Computed values

r2SCAN run on glassy Co0.74B0.26 (remark: a learned potential made the glass) finished: harmonic heat capacity (100 K) = 0.222 J/(g K), harmonic heat capacity (150 K) = 0.320 J/(g K), harmonic heat capacity (200 K) = 0.383 J/(g K), harmonic heat capacity (250 K) = 0.424 J/(g K), harmonic heat capacity (300 K) = 0.451 J/(g K), harmonic heat capacity (400 K) = 0.484 J/(g K)
r2SCAN+rVV10 run on Si0.52Mg0.37Al0.11O1.57 glass (remark: a learned potential made the glass) finished: harmonic heat capacity (100 K) = 0.270 J/(g K), harmonic heat capacity (150 K) = 0.441 J/(g K), harmonic heat capacity (200 K) = 0.583 J/(g K), harmonic heat capacity (250 K) = 0.699 J/(g K), harmonic heat capacity (300 K) = 0.792 J/(g K), harmonic heat capacity (400 K) = 0.926 J/(g K)